DFT results

| Crystal | Symmetry | lab value | Method | Result |
|---|---|---|---|---|
| hexagonal lanthanum(III) hydroxide | - | refractive index 1.76 (at 589 nm) | r2SCAN shifted to the HSE06 gap | static refractive index n(0) 1.74; optical permittivity ε_opt 3.03; index of refraction at 589 nm 1.76; long-wavelength Δn 0.022; optical birefringence at 589 nm 0.026; ν_d 52 |
| Y₃CmZr₄O₁₄ | R-3m | - | r2SCAN shifted to the HSE06 gap | static refractive index n(0) 2.01; optical permittivity ε_opt 4.04; index of refraction at 589 nm 2.05; long-wavelength Δn 0.002; optical birefringence at 589 nm 0.002; ν_d 42 |
| K₂NiSe₂ | Immm | - | r2SCAN+rVV10 shifted to the HSE06 gap | static refractive index n(0) 2.24; optical permittivity ε_opt 5.01; index of refraction at 589 nm 2.39; long-wavelength Δn 0.581; optical birefringence at 589 nm 0.761; absorption threshold for vertical transitions at α = 1 μm⁻¹ 3.04 eV |